Calculated properties

Within r2SCAN, BaSn2 (space group P63/mmc) is found to have an interband ε2 (0.5 eV) of 16, an interband ε2 (0.75 eV) of 13, an interband ε2 (1 eV) of 13, an interband ε2 (1.25 eV) of 13, an interband ε2 (1.5 eV) of 16 and an interband ε2 (2 eV) of 19. cubic HfNiPtIn (space group F$\bar{4}$3m) was studied in r2SCAN, where its interband ε2 (0.5 eV) equals 51, its interband ε2 (0.75 eV) equals 53, its interband ε2 (1 eV) equals 29, its interband ε2 (1.25 eV) equals 16, its interband ε2 (1.5 eV) equals 11 and its interband ε2 (2 eV) equals 14. tetragonal Ba$_{2}$In$_{4}$Ga$_{3}$Ge (space group P$\bar{4}$m2) was studied in r2SCAN, where its interband ε2 (3 eV) equals 16 and its interband ε2 (5 eV) equals 4.7. hexagonal TiMoGaC (space group P$\bar{6}$m2) was studied in r2SCAN, where its interband ε2 (3 eV) equals 17 and its interband ε2 (5 eV) equals 13. Hf2PtAs (space group P21/m) was studied in r2SCAN, where its interband ε2 (0.5 eV) equals 36, its interband ε2 (0.75 eV) equals 34, its interband ε2 (1 eV) equals 27, its interband ε2 (1.25 eV) equals 24, its interband ε2 (1.5 eV) equals 19 and its interband ε2 (2 eV) equals 13. tetragonal Ti$_{2}$Ga$_{2}$Al (space group P4/m) was studied in r2SCAN, where its interband ε2 (0.5 eV) equals 51, its interband ε2 (0.75 eV) equals 33, its interband ε2 (1 eV) equals 31, its interband ε2 (1.25 eV) equals 26, its interband ε2 (1.5 eV) equals 23 and its interband ε2 (2 eV) equals 21. Within r2SCAN, tetragonal La$_{2}$IrPd$_{3}$Sn$_{4}$ (space group P$\bar{4}$m2) is found to have an interband ε2 (3 eV) of 8.7 and an interband ε2 (5 eV) of 7.9. Within r2SCAN, cubic Ta$_{2}$Rh$_{6}$B (space group Fm$\bar{3}$m) is found to have an interband ε2 (3 eV) of 41 and an interband ε2 (5 eV) of 9.2. Within r2SCAN, orthorhombic TiV$_{5}$W$_{6}$ (space group Immm) is found to have an interband ε2 (3 eV) of 21 and an interband ε2 (5 eV) of 23. monoclinic La$_{5}$Pd$_{2}$Ge$_{5}$ (space group C2/m) was studied in r2SCAN, where its interband ε2 (0.5 eV) equals 39, its interband ε2 (0.75 eV) equals 41, its interband ε2 (1 eV) equals 35, its interband ε2 (1.25 eV) equals 26, its interband ε2 (1.5 eV) equals 20 and its interband ε2 (2 eV) equals 15. Within r2SCAN, MgScZr2N4 (space group Imma) is found to have an interband ε2 (3 eV) of 2.9 and an interband ε2 (5 eV) of 3.4. tetragonal Pd$_{3}$AgAu$_{4}$ (space group I4/mmm) was studied in r2SCAN, where its interband ε2 (0.5 eV) equals 108, its interband ε2 (0.75 eV) equals 35, its interband ε2 (1 eV) equals 28, its interband ε2 (1.25 eV) equals 23, its interband ε2 (1.5 eV) equals 21 and its interband ε2 (2 eV) equals 15.